compound & symmetry & functional & electron band mass [m₀] \\
\hline
C11H9Cl2NO2 & P-1, triclinic & r²SCAN+rVV10 & 4.10 \\